Simulation summary

lithium nitrate (LiNO3) [R-3c, rhombohedral]; PET-OMAD, quasi-harmonic to first order, at constant pressure (on a structure that the potential relaxed and DFT didn't); MLIP-predicted specific heat at constant pressure at 300 K: 84.0 J/(mol K); vs experiment: heat capacity 80.12 J/(mol K) (298.15 K)
CaAgSn [Pnma]; a learned potential, quasi-harmonic to first order, at constant pressure, on a structure that the potential relaxed and DFT didn't; MLIP-predicted specific heat at constant pressure at 300 K: 74.1 J/(mol K)